According to r2SCAN meta-GGA, trigonal hafnium zirconium aluminum carbide Hf₄ZrAl₃C₇ (P3m1, trigonal) has a unit cell volume (Z = 1) of 182.4 Å³. At the DFT (PBEsol) level, cubic CsKLiAlH₆ (F4̄3m, cubic) shows a unit cell volume of 522.4 Å³ and a number of atoms in the cell of 40. At the TM level, Ba6SnS8 (Fm-3m) shows a unit cell volume (60 atoms) of 1980 Å³. At the r2SCAN meta-GGA level, Zr2RhAu3 (P4mm) shows a unit cell volume (Z = 1) of 108.8 Å³ and a volume per atom of 18.14 Å³. According to DFT (PBEsol), orthorhombic Al₅P₂AsSb₂ (Imm2, orthorhombic) has a unit cell volume of 484.6 Å³ and a number of formula units Z of 2. According to r2SCAN+rVV10, LiInP2Se6 (P-31c) has a unit cell volume (20 atoms) of 480.2 Å³. At the r2SCAN+rVV10 level, triclinic C₂₆H₁₀F₈ (P1̄, triclinic) shows a unit cell volume (Z = 1) of 451.9 Å³ and a volume per atom of 10.27 Å³. At the SCAN level, tetragonal SnSiGe₂ (I4̄2d, tetragonal) shows a unit cell volume of 394.2 Å³, a number of formula units Z of 4 and a volume per atom of 24.64 Å³. According to r2SCAN meta-GGA, tetragonal yttrium iron boride YFe₂B₂ (I4/mmm, tetragonal) has a unit cell volume of 119.2 Å³ and a number of atoms in the cell of 10. According to r2SCAN+U, monoclinic lanthanum nickel scandium oxide La₂NiScO₆ (P2₁/c, monoclinic) has a unit cell volume of 247.2 Å³ and a number of formula units Z of 2. At the PET-MAD-S 1.6 (machine-learned potential) level, InGaAlP3 (Imm2) shows a unit cell volume (Z = 2) of 264.7 Å³. According to HSE06 hybrid DFT, rhombohedral chromium lead sulfide CrPbS₂ (R3̄m, rhombohedral) has a unit cell volume (hexagonal axes) of 263.8 Å³, a number of atoms in the cell of 12 and a volume per atom of 21.98 Å³. According to DFT (PBE), monoclinic lithium rhenium oxide LiReO₄ (Cm, monoclinic) has a unit cell volume of 996.5 Å³, a number of atoms in the cell of 36 and a volume per atom of 27.68 Å³. At the r2SCAN+rVV10 level, monoclinic thallium mercury selenide Tl₂Hg₃Se₄ (C2/c, monoclinic) shows a unit cell volume (Z = 4) of 1006 Å³. At the HSEsol level, monoclinic La₆N₂Se₃S (C2, monoclinic) shows a unit cell volume of 566.8 Å³, a number of formula units Z of 2 and a volume per atom of 23.62 Å³. At the HSE06 hybrid DFT level, VCo3Al2 (P4/mmm) (remark: doubtful: the cell isn't fully relaxed) shows a unit cell volume of 71.47 Å³, a number of atoms in the cell of 6 and a volume per atom of 11.91 Å³. At the r2SCAN meta-GGA level, MgPd6Pt5 (Cmmm) shows a unit cell volume (Z = 2) of 361.7 Å³ and a volume per atom of 15.07 Å³. At the r2SCAN+U level, monoclinic CaMn₂SbO₄ (C2/c, monoclinic) shows a unit cell volume of 429.1 Å³, a number of atoms in the cell of 32 and a volume per atom of 13.41 Å³. At the DFT (PBEsol) level, cubic ordered V₃Sn₀.₅Si₀.₅ (Pm3̄, cubic) shows a unit cell volume of 109.1 Å³, a number of atoms in the cell of 8 and a volume per atom of 13.64 Å³. At the PET-MAD-S 1.6 (machine-learned potential) level, Ga2NAs (Cm) shows a unit cell volume (Z = 6) of 393.7 Å³. According to DFT (PBEsol), orthorhombic Sc-Zn-Sn compound Sc₆Zn₅Sn (Cmmm, orthorhombic) has a unit cell volume of 446.7 Å³ and a number of formula units Z of 2. At the DFT (PBEsol) level, FePt4Ni4 (I4/mmm) shows a unit cell volume of 228.4 Å³, a number of atoms in the cell of 18 and a volume per atom of 12.69 Å³. According to PBE+U, trigonal sodium manganese oxide Na₁₄Mn₂O₉ (P3̄, trigonal) has a unit cell volume (25 atoms) of 370.8 Å³. According to r2SCAN meta-GGA, TaO2F (Cc) has a unit cell volume (Z = 4) of 236.3 Å³. According to DFT (PBEsol), hexagonal Ca₃Ag₃P₂As (P6̄2m, hexagonal) has a unit cell volume (Z = 1) of 176.9 Å³. According to PET-OMAD-S (machine-learned potential), MgO (Fm-3m) has a unit cell volume (Z = 4) of 75.07 Å³. At the MACE-MPA-0 (machine-learned potential) level, NbAlCo2 (I-4m2) shows a unit cell volume (8 atoms) of 105.4 Å³. According to DFT (PBEsol), In3Te2S (I4/mmm) has a unit cell volume of 323.6 Å³, a number of formula units Z of 2 and a volume per atom of 26.97 Å³. According to MACE-MPA-0 (machine-learned potential), NiTi austenite has a unit cell volume of 27.45 Å³, a number of atoms in the cell of 2 and a volume per atom of 13.73 Å³. At the r2SCAN meta-GGA level, BaLa3Ga6 (Amm2) shows a unit cell volume of 543.8 Å³, a number of atoms in the cell of 20 and a volume per atom of 27.19 Å³. At the r2SCAN meta-GGA level, NdRuO₃ perovskite shows a unit cell volume (Z = 4) of 244.4 Å³. At the SevenNet-l3i5 (machine-learned potential) level, V2GaO6 (C2/m) shows a unit cell volume of 198.0 Å³, a number of formula units Z of 2 and a volume per atom of 11.00 Å³.